Calculated properties

triclinic BaCuF₆ (P1̄) | r2SCAN | Ba-site Vzz 6.31 ×10²¹ V/m² | Ba-site field-gradient asymmetry parameter 0.72 | absolute value of the nuclear quadrupole coupling constant of barium 36.0 MHz | highest ν_NQR(Ba) 19.5 MHz | Cu-site Vzz -13.7 ×10²¹ V/m² | Cu-site field-gradient asymmetry parameter 0.03